Simulation summary

Ba2Cu2Se2S in C2/m by r²SCAN+rVV10 → cell volume 335.9 Å³, number of atoms in the cell 14
MgIn2Se4 in I422 by GGA-PBEsol → cell volume V 355.5 Å³, number of formula units Z 2
La4YIrSb2 in Pnma by r²SCAN → cell volume V 977.0 Å³, number of formula units Z 4
AlN in Pnnm by r²SCAN → volume of the unit cell 252.5 Å³, number of formula units Z 12